Compound, Space group, Functional, Formation energy [eV per atom]
Zr4RhN2, I4/mmm, r²SCAN, -1.34